Computed values

TiSiO<sub>4</sub> (titanium orthosilicate) (F-43m, cubic) by DFT-PBEsol => average electron effective mass 3.62 m_e
MgNaAs (P4/nmm, tetragonal), +2% biaxial (001) strain at constant perpendicular cell length by DFT (LDA) => average electron effective mass 0.11 m_e
zinc-blende CdTe (F-43m) by DFT-PBEsol => average electron effective mass 0.05 m_e [experimental value: electron mass = 0.1 m_e (298 K)]
Bi<sub>2</sub>S<sub>2</sub>IBr (P2/c, monoclinic) by DFT-r2SCAN => average electron effective mass 0.21 m_e
α-NaFeO2-type NaInO2 (R-3m), on the lattice of CuInO2 by TPSS => average electron effective mass 0.26 m_e
Li<sub>8</sub>Se<sub>3</sub>O (Pm-3m, cubic) by LAK => average electron effective mass 0.48 m_e
NaCl-type strontium selenide, [001] axis strained uniaxially by +0.75% by WC (remark: doubtful) => average electron effective mass 0.37 m_e
ordered Sc<sub>0.5</sub>Al<sub>0.5</sub>N (P3m1, trigonal), (0001) in-plane biaxial strain of -1.5% by DFT-PBE (remark: doubtful) => average electron effective mass 0.84 m_e